DFT results

r2SCAN+rVV10 with HSE06 band edges gives the WSSe monolayer (S side down)/Ni (100) interface (remark: this method failed a lab check: a barrier's change between two contacts, against spectra) an n-type Schottky barrier of 0.701 eV and a p-type Schottky barrier of 1.23 eV.
r2SCAN+rVV10 with HSE06 band edges gives Ir₂P (100) deposited on CaGa₂As₂ (101̄4) (remark: this method failed a lab check: a barrier's change between two metals on one substrate) an n-type Schottky barrier of 0.718 eV and a p-type Schottky barrier of -0.315 eV.
r2SCAN+rVV10 with HSE06 band edges predicts that the GeS monolayer/Cu (100) interface (remark: this method failed a lab check: a barrier's change between two contacts, against spectra) has an n-type Schottky barrier of 0.879 eV and a p-type Schottky barrier of 1.521 eV.
r2SCAN+rVV10 with HSE06 band edges predicts that a Cu (111)/monoclinic tungsten trioxide-type WO₃ (001) stack has an n-type Schottky barrier of 0.21 eV.
r2SCAN+rVV10 with HSE06 band edges gives a Ni (001)/rock salt-type NaF (001) stack an n-type Schottky barrier of 3.42 eV.
r2SCAN with HSE06 band edges gives ZnO (0001) with an AgZn overlayer (remark: this method failed its lab check) an n-type Schottky barrier of -0.14 eV and a p-type Schottky barrier of 2.63 eV.
r2SCAN with HSE06 band edges predicts that InGaP₂ (001) with a Pb overlayer (remark: this method failed a lab check: a barrier's change between two contacts on one III–V crystal; this method failed a lab check: a barrier's change between two nitrides or other such compounds on Si or Ge) has an n-type Schottky barrier of 1.25 eV and a p-type Schottky barrier of 0.480 eV.
r2SCAN+rVV10 with HSE06 band edges gives TiRe (110) deposited on MnTiO₃ (101̄4) (remark: this method failed a lab check: a barrier's change between two metals on one substrate) an n-type Schottky barrier of 1.03 eV and a p-type Schottky barrier of 2.33 eV.
r2SCAN with HSE06 band edges predicts that ZnO (101̄0) with an YPt₃ overlayer (remark: this method failed its lab check) has an n-type Schottky barrier of -0.19 eV and a p-type Schottky barrier of 2.69 eV.
r2SCAN with HSE06 band edges gives BAs (001) with a ZrB₁₂ overlayer (remark: this method failed its lab check) an n-type Schottky barrier of 0.83 eV and a p-type Schottky barrier of 0.94 eV.
r2SCAN+rVV10 with HSE06 band edges gives a Sc (0001)/orthorhombic perovskite-type LaScO₃ (001) stack an n-type Schottky barrier of 1.12 eV.
r2SCAN+rVV10 with HSE06 band edges gives Pt3Sn(111) on YOF(0001) (rhombohedral oxyfluoride structure) an n-type Schottky barrier of 3.82 eV.
r2SCAN with HSE06 band edges gives CdTe (001) with a Ti₃Pt₅ overlayer (remark: this method failed its lab check) an n-type Schottky barrier of 0.65 eV and a p-type Schottky barrier of 0.60 eV.
r2SCAN+rVV10 with HSE06 band edges predicts that Pm-3m NiAl(110) on I-42d CdSiAs2(110) (remark: this method failed a lab check: a barrier's change between two metals on one substrate) has an n-type Schottky barrier of 0.58 eV and a p-type Schottky barrier of 0.87 eV.
r2SCAN+rVV10 with HSE06 band edges gives HfSiS (001) deposited on ZnGeO₃ (0001) (remark: this method failed a lab check: a barrier's change between two metals on one substrate) an n-type Schottky barrier of 2.23 eV and a p-type Schottky barrier of 2.23 eV.
r2SCAN+rVV10 with HSE06 band edges gives CoS₂ (100) deposited on MgAs₄ (101) (remark: this method failed a lab check: a barrier's change between two metals on one substrate) an n-type Schottky barrier of 0.98 eV and a p-type Schottky barrier of 0.42 eV.